## Rh2LiGe (Fm-3m), in the LiCu2Ge lattice
PBEsol+DMFT results
γel: 2.656 mJ/(mol K²)

## NbW2Ta3 (P4/mmm)
PBEsol+DMFT results
γel: 14.202 mJ/(mol K²)

## Al2GaCu (P4/mmm)
r²SCAN results
energy above the convex hull: 107 meV/atom
energy of cohesion: 3.53 eV atom⁻¹
density of states at the Fermi energy: 0.28 per eV per atom
bare Sommerfeld coefficient: 2.64 mJ/(mol K²)
ρ_calc: 5.23 g/cm³

## AgScS2O8 (C2/m)
r²SCAN results
lattice vibrational entropy at 50 K: 36 J/(mol K)
lattice vibrational entropy at 100 K: 88 J/(mol K)
lattice vibrational entropy at 200 K: 178 J/(mol K)
lattice vibrational entropy at 298 K: 248 J/(mol K)
lattice vibrational entropy at 600 K: 409 J/(mol K)
lattice vibrational entropy at 1000 K: 547 J/(mol K)

## Ti5PdZn2 (I4/mmm)
r²SCAN results
energy above the convex hull: 78 meV/atom
energy of cohesion: 4.04 eV atom⁻¹
density of states at the Fermi energy: 0.91 per eV per atom
bare Sommerfeld coefficient: 17.20 mJ/(mol K²)
ρ_calc: 6.22 g/cm³

## Pd3Cu3Ag (P63/m)
r²SCAN results
energy above the convex hull: 71 meV/atom
energy of cohesion: 3.88 eV atom⁻¹
density of states at the Fermi energy: 0.47 per eV per atom
bare Sommerfeld coefficient: 7.70 mJ/(mol K²)
ρ_calc: 10.57 g/cm³

## CuHfSi (P4/nmm)
r²SCAN results
energy above the convex hull: 0.0 meV/atom
energy of cohesion: 5.62 eV atom⁻¹
density of states at the Fermi energy: 0.31 per eV per atom
bare Sommerfeld coefficient: 2.19 mJ/(mol K²)
ρ_calc: 9.89 g/cm³
energy of formation including the spin-orbit interaction: -0.643 eV atom⁻¹

## Ru2TaZr (P4/mmm)
PBEsol+DMFT results
γel: 8.092 mJ/(mol K²)

## Al2CuO4 (Cm)
r²SCAN results
energy above the convex hull: 65 meV/atom
energy of cohesion: 5.72 eV atom⁻¹
density of states at the Fermi energy: 0.20 per eV per atom
bare Sommerfeld coefficient: 3.22 mJ/(mol K²)
ρ_calc: 4.59 g/cm³
experimental value: Al2CuO4 (Fd-3m): density 4532 kg/m³ (293 K)

## NbTaAs2 (Imm2)
PET-OMAD-S (machine-learned potential) results
lowest zone-center optical phonon frequency (negative if imaginary): 126.3 cm⁻¹
mean coefficient of linear thermal expansion at T = 300 K: 7.052 ×10⁻⁶ K⁻¹
Grüneisen γ(300 K): 1.552
isobaric heat capacity at 300 K: 93.36 J/(mol K)
298.15 K entropy: 119.64 J/(mol K)

## Zn5Se4S (R3m)
r²SCAN results
lattice vibrational entropy at 50 K: 43 J/(mol K)
lattice vibrational entropy at 100 K: 123 J/(mol K)
lattice vibrational entropy at 200 K: 256 J/(mol K)
lattice vibrational entropy at 298 K: 347 J/(mol K)
lattice vibrational entropy at 600 K: 516 J/(mol K)
lattice vibrational entropy at 1000 K: 642 J/(mol K)

## AlGaMn4 (Cmmm), biaxial ε∥ = -3.6%, (001) plane
PBEsol+DMFT results
γel: 21.630 mJ/(mol K²)

## Ag4Rb3Br9 (R-3m)
r²SCAN+rVV10 results
energy above the convex hull: 33 meV/atom
energy of cohesion: 2.76 eV atom⁻¹
density of states at the Fermi energy: 0.24 per eV per atom
bare Sommerfeld coefficient: 9.1 mJ/(mol K²)
ρ_calc: 4.79 g/cm³

## NiYGe2 (Immm)
r²SCAN results
energy above the convex hull: 14 meV/atom
energy of cohesion: 4.86 eV atom⁻¹
density of states at the Fermi energy: 0.36 per eV per atom
bare Sommerfeld coefficient: 3.44 mJ/(mol K²)
ρ_calc: 6.95 g/cm³

## Ni2SrGe2 (Fmmm)
PBEsol+DMFT results
γel: 8.515 mJ/(mol K²)

## HfSn2 (P6222)
r²SCAN results
Cv(50 K): 33.6 J/(mol K)
Cv(100 K): 59.1 J/(mol K)
Cv(200 K): 70.2 J/(mol K)
Cv(298 K): 72.6 J/(mol K)
Cv(600 K): 74.4 J/(mol K)
Cv(1000 K): 74.7 J/(mol K)

## VLa3PbO8 (Cmcm)
r²SCAN results
Cv(50 K): 62 J/(mol K)
Cv(100 K): 138 J/(mol K)
Cv(200 K): 225 J/(mol K)
Cv(298 K): 264 J/(mol K)
Cv(600 K): 306 J/(mol K)
Cv(1000 K): 317 J/(mol K)

## YOF (Pnma)
r²SCAN results
bulk modulus at 300 K: 124 GPa
isobaric heat capacity at 300 K: 62.7 J/(mol K)
specific heat capacity at 300 K: 0.507 J g⁻¹ K⁻¹

## SrCo2(AsO4)2 (R-3)
r²SCAN+U results
Cv(50 K): 48 J/(mol K)
Cv(100 K): 113 J/(mol K)
Cv(200 K): 198 J/(mol K)
Cv(298 K): 244 J/(mol K)
Cv(600 K): 298 J/(mol K)
Cv(1000 K): 313 J/(mol K)

## In3Rh (Pnma)
r²SCAN results
energy above the convex hull: 25 meV/atom
energy of cohesion: 3.53 eV atom⁻¹
density of states at the Fermi energy: 0.39 per eV per atom
bare Sommerfeld coefficient: 3.72 mJ/(mol K²)
ρ_calc: 8.98 g/cm³

## AuIr3La2Si4 (P-4m2)
r²SCAN results
energy above the convex hull: 71 meV/atom
energy of cohesion: 6.08 eV atom⁻¹
density of states at the Fermi energy: 0.48 per eV per atom
bare Sommerfeld coefficient: 11.4 mJ/(mol K²)
ρ_calc: 10.65 g/cm³
energy of formation including the spin-orbit interaction: -0.950 eV atom⁻¹

## rock-salt TiC (Fm-3m)
r²SCAN, harmonic results
ratio of the frequencies just above and just below the lowest phonon gap in r2SCAN (1 for a gapless spectrum): 1.1
zero-point energy (r2SCAN): 83.7 meV/atom
entropy of lattice vibrations at 298 K at the r2SCAN level: 24.6 J/(mol K)
r2SCAN harmonic volumetric specific heat at 298 K: 2.78 MJ/(m³·K)
experimental value: standard entropy 5.79 cal/(mol K) (S(298.15 K) - S(0 K))

## Hf4Ir3Pd (Pm)
r²SCAN results
energy above the convex hull: 21 meV/atom
energy of cohesion: 7.31 eV atom⁻¹
density of states at the Fermi energy: 0.73 per eV per atom
bare Sommerfeld coefficient: 13.68 mJ/(mol K²)
ρ_calc: 16.04 g/cm³
energy of formation including the spin-orbit interaction: -0.950 eV atom⁻¹

## ZnIrRhV (F-43m)
r²SCAN results
energy above the convex hull: 78 meV/atom
energy of cohesion: 5.14 eV atom⁻¹
density of states at the Fermi energy: 0.85 per eV per atom
bare Sommerfeld coefficient: 7.96 mJ/(mol K²)
ρ_calc: 12.63 g/cm³
energy of formation including the spin-orbit interaction: -0.457 eV atom⁻¹